Task: estimate the DFT (LDA) result for SiGe7 (P-43m).
Answer: cell volume V 178.5 Å³, number of formula units Z 1 and volume per atom 22.32 Å³

Q: What does DFT-r2SCAN give for Ca2IrC (P4/mmm, No. 123)?
A: The cell volume V (Z = 1) is 99.72 Å³.

Q: What does DFT-PBE give for CdNiO2 (R-3m)?
A: The cell volume V (hexagonal axes) is 135.5 Å³, the number of formula units Z is 3 and the volume per atom is 11.29 Å³.

Q: What does PET-OMat-S (machine-learned potential) give for CoPt7Si8 (Pm)?
A: The cell volume V (Z = 1) is 237.6 Å³.

Q: What does r²SCAN+U give for Ta2MoO6 (P-31m, No. 162)?
A: The cell volume V (Z = 1) is 107.2 Å³.

Q: What does DFT-r2SCAN give for TiCo3H (Pm-3m, No. 221)?
A: The cell volume V is 47.15 Å³ and the number of atoms in the cell is 5.

Task: estimate the DFT-r2SCAN result for SnPbSi2O8 (Cmm2).
Answer: cell volume V (24 atoms) 245.0 Å³

Task: estimate the r²SCAN+D3(BJ) result for CuZrF6 (I4/m).
Answer: cell volume V (16 atoms) 248.2 Å³

Q: What does DFT-r2SCAN give for AgAl5Se8 (F-43m, No. 216)?
A: The cell volume V is 1226 Å³ and the number of atoms in the cell is 56.

Task: estimate the PET-OMAD-S (machine-learned potential) result for Nb8Pd (Fmmm, No. 69).
Answer: cell volume V (36 atoms) 619.8 Å³

Task: estimate the DFT-PBEsol result for Sn2SeS3 (C2).
Answer: cell volume V 340.5 Å³, number of formula units Z 2 and volume per atom 28.38 Å³

Task: estimate the DFT-PBE result for Gd3GaO6 (Cmc21, No. 36).
Answer: cell volume V (40 atoms) 566.4 Å³

Q: What does PET-OMat-S (machine-learned potential) give for Ag2MnPbS4 (I-42m, No. 121)?
A: The cell volume V (Z = 2) is 386.9 Å³.

Q: What does DFT-r2SCAN give for AgSbTe (Pnma, No. 62)?
A: The cell volume V (Z = 4) is 400.0 Å³.

Q: What does r²SCAN+U give for MnV4O5 (C2/m, No. 12)?
A: The cell volume V is 204.6 Å³ and the number of atoms in the cell is 20.

Q: What does DFT-PBEsol give for Nb2V3Al (R-3m)?
A: The cell volume V (hexagonal axes, Z = 3) is 267.7 Å³.

Q: What does DFT-r2SCAN give for NiPd5B (Cm)?
A: The cell volume V is 189.3 Å³ and the number of formula units Z is 2.

Q: What does DFT-r2SCAN give for Zn3BeSe4 (P-43m, No. 215)?
A: The cell volume V is 170.2 Å³ and the number of formula units Z is 1.

Q: What does PW91 give for SiSn (P-3m1)?
A: The cell volume V (4 atoms) is 110.0 Å³.

Task: estimate the r²SCAN+D4 result for Cs2K3NaH4Br2 (Amm2).
Answer: cell volume V 773.3 Å³, number of atoms in the cell 24 and volume per atom 32.22 Å³

Task: estimate the SevenNet-0 (machine-learned potential) result for Al2GaPO7 (Cm, No. 8).
Answer: cell volume V 236.8 Å³ and number of formula units Z 2

Task: estimate the DFT-r2SCAN result for NaCaCu2N2 (P-4m2, No. 115).
Answer: cell volume V 89.22 Å³ and number of formula units Z 1

Task: estimate the r²SCAN+rVV10 result for BaBi3 (Pm-3m, No. 221).
Answer: cell volume V 133.3 Å³ and number of atoms in the cell 4

Q: What does GFN1-xTB (tight binding) give for WNbSe4 (P-3m1, No. 164)?
A: The cell volume V is 219.7 Å³ and the number of atoms in the cell is 12.

Task: estimate the DFT-PBE result for Ga4SnO8 (C2/m, No. 12).
Answer: cell volume V (26 atoms) 316.9 Å³

Task: estimate the DFT-HSE06 result for LiBiTe2 (R-3m, No. 166).
Answer: cell volume V (hexagonal axes) 351.7 Å³ and number of atoms in the cell 12

Q: What does DFT-r2SCAN give for MnPtSb (F-43m, No. 216)?
A: The cell volume V (Z = 4) is 239.8 Å³ and the volume per atom is 19.98 Å³.

Task: estimate the LAK result for ferruccite (NaBF4) (Cmcm, No. 63).
Answer: cell volume V (24 atoms) 265.7 Å³

Q: What does DFT-r2SCAN give for ScPd5B (P4/mmm, No. 123)?
A: The cell volume V (Z = 1) is 100.0 Å³.

Q: What does DFT-HSE06 give for CsSb(OH)4 (C2, No. 5)?
A: The cell volume V is 283.2 Å³ and the number of formula units Z is 2.

Task: estimate the r²SCAN+U+rVV10 result for CsFeTi2O6 (Immm).
Answer: cell volume V (40 atoms) 582.0 Å³

Q: What does PBE+U give for Ba3CoTa2O9 (C2/m, No. 12)?
A: The cell volume V (Z = 2) is 420.6 Å³.